Calculated properties

We ran PBEsol+DMFT on Fe3PtB2 (Fmm2) (on the lattice of Fe3NiB2) and found that its Sommerfeld coefficient γ is 70.38 mJ/(mol K²). When hexagonal AgScO$_2$ (silver scandium oxide) (P6$_3$/mmc) is calculated with DFT-r2SCAN, the Cv (T = 50 K) is 18.4 J/(mol K), the Cv (T = 100 K) is 36.4 J/(mol K), the Cv (T = 200 K) is 65.2 J/(mol K), the Cv (T = 298 K) is 80.0 J/(mol K), the Cv (T = 600 K) is 94.0 J/(mol K) and the Cv (T = 1000 K) is 97.6 J/(mol K). When CdI2-type MgCl$_2$ is calculated with r2SCAN+rVV10, the vibrational entropy S$_{vib}$ at T = 50 K is 6.6 J/(mol K), the vibrational entropy S$_{vib}$ at T = 100 K is 24.6 J/(mol K), the vibrational entropy S$_{vib}$ at T = 200 K is 60.3 J/(mol K), the vibrational entropy S$_{vib}$ at T = 298 K is 86.4 J/(mol K), the vibrational entropy S$_{vib}$ at T = 600 K is 136.2 J/(mol K) and the vibrational entropy S$_{vib}$ at T = 1000 K is 174.0 J/(mol K). In the lab, MgCl2 (R-3m) shows a standard entropy of 89.63 J/(mol K) (298 K). When orthorhombic La$_5$Au$_2$C$_2$ (lanthanum gold carbide) (Pbam) is calculated with DFT-r2SCAN, the energy above hull (E$_{hull}$) is 0.0 meV/atom, the cohesive energy per atom is 5.19 eV atom⁻¹, the Fermi-level density of states is 0.72 per eV per atom, the unenhanced Sommerfeld coefficient γ is 15.30 mJ/(mol K²), the density ρ is 7.79 g/cc and the ΔH$_f$ (incl. SOC) is -0.567 eV atom⁻¹. When tetragonal Mg-Sc-Ti-Co compound MgScTi$_4$Co$_6$ (I4/mmm) (under 10 GPa) is calculated with PBEsol+DMFT, the Sommerfeld coefficient γ is 36.02 mJ/(mol K²). We ran r2SCAN+rVV10 on tetragonal HgCdTe$_2$ (mercury cadmium telluride) (I$\bar{4}$2d) and found that its Cv (T = 50 K) is 57.2 J/(mol K), its Cv (T = 100 K) is 83.6 J/(mol K), its Cv (T = 200 K) is 95.2 J/(mol K), its Cv (T = 298 K) is 97.6 J/(mol K), its Cv (T = 600 K) is 99.2 J/(mol K) and its Cv (T = 1000 K) is 99.6 J/(mol K). When tetragonal V-Fe-Cu compound VFe$_5$Cu$_2$ (I4/mmm) is calculated with PBEsol+DMFT, the Sommerfeld coefficient γ is 141.12 mJ/(mol K²). When MgZrZn2 (P4/mmm) is calculated with DFT-r2SCAN, the energy above hull (E$_{hull}$) is 36 meV/atom, the cohesive energy per atom is 2.83 eV atom⁻¹, the Fermi-level density of states is 0.38 per eV per atom, the unenhanced Sommerfeld coefficient γ is 3.56 mJ/(mol K²) and the density ρ is 5.74 g/cc. When tetragonal Zr-Ti-Sn compound Zr$_5$TiSn$_2$ (I4/mmm) is calculated with PBEsol+DMFT, the Sommerfeld coefficient γ is 26.096 mJ/(mol K²). We ran PBEsol+DMFT on trigonal Hf$_2$TaVS$_8$ (hafnium tantalum vanadium sulfide) (P3m1) and found that its Sommerfeld coefficient γ is 30.76 mJ/(mol K²). When hexagonal Ca-Ni-Al compound CaNi$_3$Al$_2$ (P6/mmm) is calculated with PBEsol+DMFT, the Sommerfeld coefficient γ is 4.896 mJ/(mol K²). When SrCuP (P-6m2) is calculated with DFT-r2SCAN, the lowest q = 0 optical phonon frequency ν$_{opt}$ (minus sign if imaginary) is 132.4 1/cm, the α$_V$/3 (300 K) is 13.40 ppm/K, the basal-plane linear expansion coefficient α$_⊥$ at 300 K is 12.67 ppm/K, the linear thermal expansion coefficient parallel to the c axis at 300 K is 14.85 ppm/K, the Grüneisen constant γ at 300 K is 1.526 and the isobaric heat capacity at 300 K is 71.88 J/(mol K). When triclinic RhTi$_5$S$_{10}$ (rhodium titanium sulfide) (P$\bar{1}$) is calculated with DFT-r2SCAN, the energy above hull (E$_{hull}$) is 0.0 meV/atom, the cohesive energy per atom is 5.09 eV atom⁻¹, the Fermi-level density of states is 0.32 per eV per atom, the unenhanced Sommerfeld coefficient γ is 12.0 mJ/(mol K²) and the density ρ is 3.82 g/cc. When tetragonal Ni-Cu-Al compound Ni$_2$CuAl (I4/mmm) (biaxially strained by -1% in the (001) plane) is calculated with PBEsol+DMFT, the Sommerfeld coefficient γ is 3.440 mJ/(mol K²). We ran DFT-r2SCAN on gamma-AlH$_3$ and found that its vibrational entropy S$_{vib}$ at T = 50 K is 1.2 J/(mol K), its vibrational entropy S$_{vib}$ at T = 100 K is 6.0 J/(mol K), its vibrational entropy S$_{vib}$ at T = 200 K is 18.4 J/(mol K), its vibrational entropy S$_{vib}$ at T = 298 K is 31.6 J/(mol K), its vibrational entropy S$_{vib}$ at T = 600 K is 68.4 J/(mol K) and its vibrational entropy S$_{vib}$ at T = 1000 K is 107.2 J/(mol K). When AlH3 (R-3c) is measured, the standard entropy is 7.18 cal/(mol K) (298 K). We ran DFT-r2SCAN on Sc3Ag2Ga4 (C2/m) and found that its energy above hull (E$_{hull}$) is 4 meV/atom, its cohesive energy per atom is 3.77 eV atom⁻¹, its Fermi-level density of states is 0.54 per eV per atom, its unenhanced Sommerfeld coefficient γ is 11.34 mJ/(mol K²) and its density ρ is 6.38 g/cc. We ran DFT-r2SCAN on monoclinic Zr-Mn-Ir compound Zr$_4$Mn$_3$Ir (P2/m) and found that its energy above hull (E$_{hull}$) is 126 meV/atom, its cohesive energy per atom is 5.20 eV atom⁻¹, its Fermi-level density of states is 0.73 per eV per atom, its unenhanced Sommerfeld coefficient γ is 13.76 mJ/(mol K²), its density ρ is 8.15 g/cc and its ΔH$_f$ (incl. SOC) is -0.255 eV atom⁻¹. We ran r2SCAN, harmonic on cubic Sc$_3$AlN (scandium aluminum nitride) (Pm$\bar{3}$m) and found that its upper-to-lower edge frequency ratio of the lowest phonon band gap (r2SCAN, 1 if no gap) is 1.24, its vibrational zero-point energy at the r²SCAN level is 51.8 meV/atom and its phonon entropy at 298 K calculated with r2SCAN is 109.5 J/(mol K). We ran DFT-r2SCAN on orthorhombic Pd$_7$Se$_4$ (palladium selenide) (P2$_1$2$_1$2) and found that its vibrational entropy S$_{vib}$ at T = 50 K is 54 J/(mol K), its vibrational entropy S$_{vib}$ at T = 100 K is 157 J/(mol K), its vibrational entropy S$_{vib}$ at T = 200 K is 315 J/(mol K), its vibrational entropy S$_{vib}$ at T = 298 K is 417 J/(mol K), its vibrational entropy S$_{vib}$ at T = 600 K is 604 J/(mol K) and its vibrational entropy S$_{vib}$ at T = 1000 K is 744 J/(mol K). We ran PET-OMAD-S (machine-learned potential) on cubic Ti-Cu compound Ti$_3$Cu (Pm$\bar{3}$n) and found that its lowest q = 0 optical phonon frequency ν$_{opt}$ (minus sign if imaginary) is 137.1 1/cm, its α$_V$/3 (300 K) is 11.93 ppm/K, its Grüneisen constant γ at 300 K is 1.541, its isobaric heat capacity at 300 K is 95.88 J/(mol K) and its absolute entropy at 298.15 K is 129.12 J/(mol K). When trigonal YAlSi$_2$ (yttrium aluminum silicide) (P$\bar{3}$m1) is calculated with DFT-r2SCAN, the energy above hull (E$_{hull}$) is 13 meV/atom, the cohesive energy per atom is 4.75 eV atom⁻¹, the Fermi-level density of states is 0.26 per eV per atom, the unenhanced Sommerfeld coefficient γ is 2.48 mJ/(mol K²) and the density ρ is 3.63 g/cc. We ran PBEsol+DMFT on ZrMoCN (P31m) and found that its Sommerfeld coefficient γ is 5.340 mJ/(mol K²). When tetragonal La$_2$FeCo$_3$Si$_4$ (lanthanum iron cobalt silicide) (P$\bar{4}$m2) is calculated with DFT-r2SCAN, the energy above hull (E$_{hull}$) is 18 meV/atom, the cohesive energy per atom is 5.14 eV atom⁻¹, the Fermi-level density of states is 0.55 per eV per atom, the unenhanced Sommerfeld coefficient γ is 13.0 mJ/(mol K²) and the density ρ is 6.30 g/cc. We ran DFT-r2SCAN on monoclinic Hf-Mn-Rh compound Hf$_4$Mn$_3$Rh (P2/m) and found that its energy above hull (E$_{hull}$) is 103 meV/atom, its cohesive energy per atom is 5.32 eV atom⁻¹, its Fermi-level density of states is 0.76 per eV per atom, its unenhanced Sommerfeld coefficient γ is 14.40 mJ/(mol K²), its density ρ is 11.6 g/cc and its ΔH$_f$ (incl. SOC) is -0.253 eV atom⁻¹. We ran r2SCAN+rVV10 on monoclinic Y$_2$Ag$_3$SnTe$_6$ (yttrium silver tin telluride) (C2/m) and found that its energy above hull (E$_{hull}$) is 65 meV/atom, its cohesive energy per atom is 3.78 eV atom⁻¹, its Fermi-level density of states is 0.19 per eV per atom, its unenhanced Sommerfeld coefficient γ is 5.4 mJ/(mol K²), its density ρ is 6.71 g/cc and its ΔH$_f$ (incl. SOC) is -0.719 eV atom⁻¹. We ran r2SCAN+rVV10 on amorphous Ge34Se42Te24 (remark: a learned potential made the glass) and found that its vibrational entropy (300 K) is 5.08 k_B per atom and its ZPE is 25.6 meV/atom. When tetragonal BaAu$_2$F$_8$ (barium gold fluoride) (I422) is calculated with DFT-r2SCAN, the Cv (T = 50 K) is 82 J/(mol K), the Cv (T = 100 K) is 143 J/(mol K), the Cv (T = 200 K) is 204 J/(mol K), the Cv (T = 298 K) is 233 J/(mol K), the Cv (T = 600 K) is 262 J/(mol K) and the Cv (T = 1000 K) is 270 J/(mol K). When monoclinic BeCuGaSe$_3$ (beryllium copper gallium selenide) (Cm) is calculated with DFT-PBEsol, the lowest q = 0 optical phonon frequency ν$_{opt}$ (minus sign if imaginary) is 65.77 1/cm, the α$_V$/3 (300 K) is 7.593 ppm/K, the Grüneisen constant γ at 300 K is 0.890, the isobaric heat capacity at 300 K is 135.42 J/(mol K) and the absolute entropy at 298.15 K is 189.54 J/(mol K). When rhombohedral RhPdO$_2$ (rhodium palladium oxide) (R$\bar{3}$m) (uniaxial strain ∥ [11$\bar{2}$0]: -3%) is calculated with PBEsol+DMFT, the Sommerfeld coefficient γ is 1.716 mJ/(mol K²). We ran PBEsol+DMFT on Mg2Co2Sn (P4/mbm) and found that its Sommerfeld coefficient γ is 21.845 mJ/(mol K²). When orthorhombic Sr$_3$AgF$_7$ (strontium silver fluoride) (Cmcm) is calculated with DFT-r2SCAN, the vibrational entropy S$_{vib}$ at T = 50 K is 40 J/(mol K), the vibrational entropy S$_{vib}$ at T = 100 K is 113 J/(mol K), the vibrational entropy S$_{vib}$ at T = 200 K is 246 J/(mol K), the vibrational entropy S$_{vib}$ at T = 298 K is 343 J/(mol K), the vibrational entropy S$_{vib}$ at T = 600 K is 526 J/(mol K) and the vibrational entropy S$_{vib}$ at T = 1000 K is 663 J/(mol K). We ran PBEsol+DMFT on CoPtNi4 (C2/m) and found that its Sommerfeld coefficient γ is 121.80 mJ/(mol K²).